DFT results

BaNi2Sb2 (P21/m) / r2SCAN / number of electrons in occupied 5p states per Ba atom 6.0 / mean energy of the filled barium 5p states measured from the Fermi level -13.33 eV / number of electrons in occupied 3d states per Ni atom 9.0 / mean energy of the filled nickel 3d states measured from the Fermi level -1.62 eV / number of electrons in occupied 5s states per Sb atom 1.7 / mean energy of the filled antimony 5s states measured from the Fermi level -9.63 eV
YLaCs2Se4 (#10) / r2SCAN+rVV10 / number of electrons in occupied 5p states per Cs atom 6.0 / cesium 5p band centre (filled states only, valence band top at zero) -8.07 eV / number of electrons in occupied 5d states per La atom 1.7 / number of electrons in occupied 4f states per La atom 0.2 / lanthanum 4f band centre (filled states only, valence band top at zero) -0.70 eV / number of electrons in occupied 4d states per Y atom 1.7
C18H17ClO2S (P-1) / r2SCAN+rVV10 / number of electrons in occupied 3p states per S atom 2.7 / sulfur 3p band centre (filled states only, valence band top at zero) -5.38 eV / number of electrons in occupied 3p states per Cl atom 5.1 / chlorine 3p band centre (filled states only, valence band top at zero) -3.84 eV
FeRh2 (P-3m1) / r2SCAN / number of electrons in occupied 3d states per Fe atom 6.5 / mean energy of the filled iron 3d states measured from the Fermi level -3.31 eV / number of electrons in occupied 4d states per Rh atom 8.3 / mean energy of the filled rhodium 4d states measured from the Fermi level -2.82 eV
Na2Mg(SO3)2·2H2O (#2) / r2SCAN+rVV10 / number of electrons in occupied 1s states per H atom 0.4 / hydrogen 1s band centre (filled states only, valence band top at zero) -7.71 eV / number of electrons in occupied 3p states per S atom 2.1 / sulfur 3p band centre (filled states only, valence band top at zero) -4.97 eV / number of electrons in occupied 2p states per O atom 5.0 / oxygen 2p band centre (filled states only, valence band top at zero) -3.60 eV
Zn3CuLa (#194) / r2SCAN / number of electrons in occupied 5d states per La atom 3.3 / mean energy of the filled lanthanum 5d states measured from the Fermi level -1.90 eV / number of electrons in occupied 4f states per La atom 0.2 / mean energy of the filled lanthanum 4f states measured from the Fermi level -1.56 eV / number of electrons in occupied 3d states per Cu atom 9.8 / mean energy of the filled copper 3d states measured from the Fermi level -3.21 eV
GaZn3Ti12 (#123) / r2SCAN / number of electrons in occupied 4p states per Ga atom 2.8 / mean energy of the filled gallium 4p states measured from the Fermi level -2.57 eV
GaPtYLa (#38) / r2SCAN / number of electrons in occupied 5d states per Pt atom 8.9 / mean energy of the filled platinum 5d states measured from the Fermi level -3.50 eV / number of electrons in occupied 4s states per Ga atom 1.2 / mean energy of the filled gallium 4s states measured from the Fermi level -6.43 eV / number of electrons in occupied 4p states per Ga atom 2.4 / mean energy of the filled gallium 4p states measured from the Fermi level -1.96 eV
GaSn4Se6 (Cc) / r2SCAN+rVV10 / number of electrons in occupied 4s states per Ga atom 1.0 / mean energy of the filled gallium 4s states measured from the Fermi level -8.27 eV / number of electrons in occupied 4p states per Ga atom 1.8 / number of electrons in occupied 5s states per Sn atom 1.8 / mean energy of the filled tin 5s states measured from the Fermi level -6.33 eV / number of electrons in occupied 5p states per Sn atom 1.8
HfTiPdAu (P4mm) / r2SCAN / number of electrons in occupied 5d states per Au atom 9.6 / mean energy of the filled gold 5d states measured from the Fermi level -5.14 eV
KVCO7P (#4) / r2SCAN+U / number of electrons in occupied 3p states per K atom 6.0 / potassium 3p band centre (filled states only, valence band top at zero) -11.64 eV / number of electrons in occupied 3d states per V atom 2.9 / vanadium 3d band centre (filled states only, valence band top at zero) -3.12 eV / number of electrons in occupied 2p states per C atom 1.4 / carbon 2p band centre (filled states only, valence band top at zero) -5.94 eV
Pt6Mg8Sb (#148) / r2SCAN / number of electrons in occupied 5d states per Pt atom 9.4 / mean energy of the filled platinum 5d states measured from the Fermi level -3.21 eV / number of electrons in occupied 5s states per Sb atom 1.7 / mean energy of the filled antimony 5s states measured from the Fermi level -10.01 eV / number of electrons in occupied 5p states per Sb atom 3.7 / mean energy of the filled antimony 5p states measured from the Fermi level -4.27 eV
CuC4N2H4Cl2 (#12) / r2SCAN+rVV10 / number of electrons in occupied 1s states per H atom 0.6 / hydrogen 1s band centre (filled states only, valence band top at zero) -6.31 eV / number of electrons in occupied 3p states per Cl atom 5.6 / chlorine 3p band centre (filled states only, valence band top at zero) -1.80 eV
Sr4PI5 (#12) / r2SCAN+rVV10 / number of electrons in occupied 3p states per P atom 5.0 / phosphorus 3p band centre (filled states only, valence band top at zero) -0.42 eV / number of electrons in occupied 5p states per I atom 5.7 / iodine 5p band centre (filled states only, valence band top at zero) -2.54 eV
SrCuNpSe4 (P21/m) / r2SCAN / number of electrons in occupied 3d states per Cu atom 9.6 / mean energy of the filled copper 3d states measured from the Fermi level -2.43 eV / number of electrons in occupied 6d states per Np atom 2.1 / number of electrons in occupied 5f states per Np atom 4.1 / mean energy of the filled neptunium 5f states measured from the Fermi level -0.69 eV / number of electrons in occupied 4p states per Se atom 4.7
CrZr6Sb2 (#189) / r2SCAN / number of electrons in occupied 5p states per Sb atom 3.7 / mean energy of the filled antimony 5p states measured from the Fermi level -3.54 eV
Rb3As2 (C2/c) / r2SCAN+rVV10 / number of electrons in occupied 4p states per Rb atom 6.0 / mean energy of the filled rubidium 4p states measured from the Fermi level -12.48 eV / number of electrons in occupied 4s states per As atom 1.7 / mean energy of the filled arsenic 4s states measured from the Fermi level -9.96 eV / number of electrons in occupied 4p states per As atom 4.2 / mean energy of the filled arsenic 4p states measured from the Fermi level -1.89 eV
InBa2N (#63) / r2SCAN+rVV10 / number of electrons in occupied 5p states per Ba atom 5.9 / mean energy of the filled barium 5p states measured from the Fermi level -12.97 eV / number of electrons in occupied 5s states per In atom 1.5 / mean energy of the filled indium 5s states measured from the Fermi level -4.90 eV / number of electrons in occupied 5p states per In atom 2.2 / mean energy of the filled indium 5p states measured from the Fermi level -1.21 eV
GaIn3Br6 (#36) / r2SCAN+rVV10 / number of electrons in occupied 4p states per Br atom 5.3 / bromine 4p band centre (filled states only, valence band top at zero) -2.64 eV
Al5Y3 (#62) / r2SCAN / number of electrons in occupied 4d states per Y atom 2.2 / mean energy of the filled yttrium 4d states measured from the Fermi level -1.66 eV / number of electrons in occupied 3p states per Al atom 2.2 / mean energy of the filled aluminum 3p states measured from the Fermi level -2.48 eV
Rh5NbGe (#123) / r2SCAN / number of electrons in occupied 4d states per Nb atom 4.0 / mean energy of the filled niobium 4d states measured from the Fermi level -2.99 eV / number of electrons in occupied 4d states per Rh atom 8.2 / mean energy of the filled rhodium 4d states measured from the Fermi level -2.69 eV / number of electrons in occupied 4s states per Ge atom 1.3 / mean energy of the filled germanium 4s states measured from the Fermi level -9.57 eV
ZrTi2InC (P4/mmm) / r2SCAN / number of electrons in occupied 4d states per Zr atom 3.1 / mean energy of the filled zirconium 4d states measured from the Fermi level -2.46 eV / number of electrons in occupied 3d states per Ti atom 2.8 / mean energy of the filled titanium 3d states measured from the Fermi level -1.97 eV / number of electrons in occupied 5s states per In atom 1.2 / mean energy of the filled indium 5s states measured from the Fermi level -6.47 eV
SnCoHfLi (#216) / r2SCAN / number of electrons in occupied 5d states per Hf atom 3.3 / hafnium 5d band centre (filled states only, valence band top at zero) -1.85 eV / number of electrons in occupied 3d states per Co atom 8.0 / cobalt 3d band centre (filled states only, valence band top at zero) -1.17 eV / number of electrons in occupied 5s states per Sn atom 1.2 / tin 5s band centre (filled states only, valence band top at zero) -8.10 eV
Ni25Ge9 (P-3) / r2SCAN / number of electrons in occupied 3d states per Ni atom 8.9 / mean energy of the filled nickel 3d states measured from the Fermi level -1.92 eV / number of electrons in occupied 4s states per Ge atom 1.4 / mean energy of the filled germanium 4s states measured from the Fermi level -10.09 eV / number of electrons in occupied 4p states per Ge atom 3.2 / mean energy of the filled germanium 4p states measured from the Fermi level -4.73 eV
ClF8As (#15) / r2SCAN+rVV10 / number of electrons in occupied 2p states per F atom 5.4 / fluorine 2p band centre (filled states only, valence band top at zero) -2.50 eV
V2Mn3Co3O16 (#1) / r2SCAN+U / number of electrons in occupied 3d states per Co atom 7.1 / cobalt 3d band centre (filled states only, valence band top at zero) -2.57 eV / number of electrons in occupied 3d states per Mn atom 4.8 / manganese 3d band centre (filled states only, valence band top at zero) -3.95 eV / number of electrons in occupied 3d states per V atom 2.8 / vanadium 3d band centre (filled states only, valence band top at zero) -3.88 eV
BiSnMgLa (#47) / r2SCAN+rVV10 / number of electrons in occupied 5p states per Sn atom 2.8 / mean energy of the filled tin 5p states measured from the Fermi level -2.28 eV / number of electrons in occupied 6s states per Bi atom 1.7 / mean energy of the filled bismuth 6s states measured from the Fermi level -11.17 eV / number of electrons in occupied 6p states per Bi atom 3.5 / mean energy of the filled bismuth 6p states measured from the Fermi level -2.81 eV
SnRbSbTe3 (#11) / r2SCAN+rVV10 / number of electrons in occupied 4p states per Rb atom 6.0 / rubidium 4p band centre (filled states only, valence band top at zero) -11.94 eV / number of electrons in occupied 5s states per Sn atom 1.7 / tin 5s band centre (filled states only, valence band top at zero) -6.62 eV / number of electrons in occupied 5p states per Sn atom 2.2 / number of electrons in occupied 5s states per Sb atom 2.0
MoCo2Zn (P4/mmm) / r2SCAN / number of electrons in occupied 4d states per Mo atom 5.4 / mean energy of the filled molybdenum 4d states measured from the Fermi level -2.85 eV / number of electrons in occupied 3d states per Co atom 7.8 / mean energy of the filled cobalt 3d states measured from the Fermi level -2.38 eV / number of electrons in occupied 3d states per Zn atom 10 / mean energy of the filled zinc 3d states measured from the Fermi level -7.25 eV
MgAc2GeO6 (#123) / r2SCAN / number of electrons in occupied 6d states per Ac atom 1.1 / actinium 6d band centre (filled states only, valence band top at zero) -2.49 eV / number of electrons in occupied 5f states per Ac atom 0.4 / actinium 5f band centre (filled states only, valence band top at zero) -2.13 eV / number of electrons in occupied 4s states per Ge atom 0.5 / germanium 4s band centre (filled states only, valence band top at zero) -7.54 eV
LaHfPd6 (P4/mmm) / r2SCAN / number of electrons in occupied 4d states per Pd atom 9.3 / mean energy of the filled palladium 4d states measured from the Fermi level -3.18 eV
Ag5CaSbO6 (#163) / r2SCAN / number of electrons in occupied 4d states per Ag atom 9.8 / silver 4d band centre (filled states only, valence band top at zero) -3.04 eV / number of electrons in occupied 5s states per Sb atom 0.7 / antimony 5s band centre (filled states only, valence band top at zero) -8.68 eV / number of electrons in occupied 5p states per Sb atom 1.1 / antimony 5p band centre (filled states only, valence band top at zero) -5.38 eV